Calculated properties

At the r2SCAN level, Sn2Ga3Ir6B2 in P-62m shows a shear modulus of 93.6 GPa, a Young's modulus of 244 GPa, a Poisson ratio of 0.30, a density of 13.7 g/cm³, a hydrostatic bulk modulus of 206 GPa and a universal anisotropy index of 0.41.
According to r2SCAN, Nd2Be2SiO7 in P-421m has a shear modulus of 90.0 GPa, a Young's modulus of 229 GPa, a Poisson ratio of 0.27, a density of 5.45 g/cm³, a hydrostatic bulk modulus of 166 GPa and a universal anisotropy index of 0.03.
At the r2SCAN level, AgMgCaSr in F-43m shows a shear modulus of 9.9 GPa, a Young's modulus of 26.5 GPa, a Poisson ratio of 0.34, a density of 3.54 g/cm³, a hydrostatic bulk modulus of 26.9 GPa and a universal anisotropy index of 0.06.
At the r2SCAN level, AlCoMn in Cmcm shows a shear modulus of 98 GPa and a Young's modulus of 239 GPa.
According to r2SCAN, LiSnPO5H in P-1 has a shear modulus of 29 GPa and a Young's modulus of 76 GPa.
According to r2SCAN, Mo4HfSc in F-43m has a shear modulus of 62 GPa and a Young's modulus of 167 GPa.
At the r2SCAN level, PdRuNb2 in P4/mmm shows a shear modulus of 72.5 GPa, a Young's modulus of 195 GPa, a Poisson ratio of 0.35, a density of 10.2 g/cm³, a hydrostatic bulk modulus of 210 GPa and a universal anisotropy index of 0.72.
According to PBEsol, AlNi9U2 in Immm has a shear modulus of 82 GPa and a Young's modulus of 216 GPa.
At the r2SCAN level, Zr4CuS8 in F-43m shows a shear modulus of 32.0 GPa, a Young's modulus of 82.6 GPa, a Poisson ratio of 0.29, a density of 4.02 g/cm³, a hydrostatic bulk modulus of 65.7 GPa and a universal anisotropy index of 0.22.
According to r2SCAN, CaSiO3 in R-3 has a shear modulus of 87 GPa and a Young's modulus of 223 GPa.
According to r2SCAN+rVV10, Ti3Te5 in P-1 has a shear modulus of 33.1 GPa, a Young's modulus of 80.3 GPa, a Poisson ratio of 0.21, a density of 6.26 g/cm³, a hydrostatic bulk modulus of 46.3 GPa and a universal anisotropy index of 0.34.
At the r2SCAN level, rutile MgF2 in P42/mnm shows a shear modulus of 55.1 GPa, a Young's modulus of 141 GPa, a Poisson ratio of 0.28, a density of 3.18 g/cm³, a hydrostatic bulk modulus of 105 GPa and a universal anisotropy index of 1.2. Measurements on it find a shear modulus of 53.9 GPa, a Young's modulus of 114 GPa (polycrystal, hot-pressed), a Poisson's ratio of 0.276 (single crystal), a density of 3.2 g/cm³ (polycrystal, hot-pressed) and a bulk modulus of 101.5 GPa (rutile, single crystal, 293 K, adiabatic, Hill average from single-crystal constants, ultrasonic pulse).
At the r2SCAN level, RuW2V2 in I4/mmm shows a shear modulus of 121 GPa and a Young's modulus of 318 GPa.
According to r2SCAN, SnHfScC in P63mc has a shear modulus of 85.9 GPa, a Young's modulus of 209 GPa, a Poisson ratio of 0.22, a density of 8.30 g/cm³, a hydrostatic bulk modulus of 122 GPa and a universal anisotropy index of 0.05.
At the r2SCAN level, CoScB2 in Pnma shows a shear modulus of 138 GPa, a Young's modulus of 337 GPa, a Poisson ratio of 0.22, a density of 5.20 g/cm³, a hydrostatic bulk modulus of 202 GPa and a universal anisotropy index of 0.40.
At the r2SCAN level, ZnAuMg in Cmcm shows a shear modulus of 33.3 GPa, a Young's modulus of 88.4 GPa, a Poisson ratio of 0.33, a density of 9.06 g/cm³, a hydrostatic bulk modulus of 78.7 GPa and a universal anisotropy index of 0.89.
According to r2SCAN+rVV10, WB2S4 in R-3m has a shear modulus of 46 GPa and a Young's modulus of 110 GPa.
According to r2SCAN, NbRhPd2 in P4/mmm has a shear modulus of 111 GPa, a Young's modulus of 288 GPa, a Poisson ratio of 0.30, a density of 11.3 g/cm³, a hydrostatic bulk modulus of 234 GPa and a universal anisotropy index of 0.38.
According to r2SCAN, V6CP2 in C2/m has a shear modulus of 121 GPa, a Young's modulus of 308 GPa, a Poisson ratio of 0.27, a density of 5.90 g/cm³, a hydrostatic bulk modulus of 222 GPa and a universal anisotropy index of 0.57.
At the r2SCAN level, Ga6RhRu5 in Immm shows a shear modulus of 101 GPa, a Young's modulus of 263 GPa, a Poisson ratio of 0.30, a density of 10.5 g/cm³, a hydrostatic bulk modulus of 224 GPa and a universal anisotropy index of 0.15.
According to r2SCAN+rVV10, C6H12CuN2O8 in Fdd2 has a shear modulus of 12.8 GPa, a Young's modulus of 33.3 GPa, a Poisson ratio of 0.30, a density of 2.04 g/cm³, a hydrostatic bulk modulus of 26.5 GPa and a universal anisotropy index of 0.99.
At the r2SCAN level, ThCr2Si2-type Ni2PrAs2 in I4/mmm shows a shear modulus of 54.4 GPa, a Young's modulus of 140 GPa, a Poisson ratio of 0.29, a density of 8.03 g/cm³, a hydrostatic bulk modulus of 109 GPa and a universal anisotropy index of 0.64.
According to r2SCAN, MnCoB3 in Cmcm has a shear modulus of 165 GPa and a Young's modulus of 404 GPa.
According to r2SCAN+rVV10, C7H6N2 in P21 has a shear modulus of 7.6 GPa, a Young's modulus of 19.0 GPa, a Poisson ratio of 0.25, a density of 1.43 g/cm³, a hydrostatic bulk modulus of 12.5 GPa and a universal anisotropy index of 1.5.
According to r2SCAN, ZnSbF6 in R-3 has a shear modulus of 21.4 GPa, a Young's modulus of 43.4 GPa, a Poisson ratio of 0.01, a density of 4.33 g/cm³, a hydrostatic bulk modulus of 10.4 GPa and a universal anisotropy index of 4.5.
According to r2SCAN+rVV10, La3As2Se in Immm has a shear modulus of 43.5 GPa, a Young's modulus of 109 GPa, a Poisson ratio of 0.25, a density of 6.17 g/cm³, a hydrostatic bulk modulus of 73.7 GPa and a universal anisotropy index of 1.2.
According to r2SCAN+rVV10, In2Ca3As4 in Pnnm has a shear modulus of 33 GPa and a Young's modulus of 83 GPa.
According to r2SCAN, Au4MgSc in C2/m has a shear modulus of 36.7 GPa, a Young's modulus of 99.6 GPa, a Poisson ratio of 0.36, a density of 13.2 g/cm³, a hydrostatic bulk modulus of 114 GPa and a universal anisotropy index of 2.1.
At the r2SCAN level, L21 InAu2Sm shows a shear modulus of 21.6 GPa, a Young's modulus of 60.4 GPa, a Poisson ratio of 0.40, a density of 12.6 g/cm³, a hydrostatic bulk modulus of 97.6 GPa and a universal anisotropy index of 0.41.
At the r2SCAN level, Ni2ZrGe in P63/mmc shows a shear modulus of 85 GPa and a Young's modulus of 221 GPa.
According to r2SCAN+U, Pt2MnCuO6 in Cmmm has a shear modulus of 63 GPa and a Young's modulus of 172 GPa.
According to r2SCAN, AgMg2Y3 in P4/mmm has a shear modulus of 26.0 GPa, a Young's modulus of 66.5 GPa, a Poisson ratio of 0.28, a density of 4.45 g/cm³, a hydrostatic bulk modulus of 50.2 GPa and a universal anisotropy index of 1.2.